DFT results

Ag1 Cd2 Cu3 Ge2 S4 Se4 (#5) by DFT (PBEsol) => unit cell volume 694.3 Å³, number of atoms in the cell 32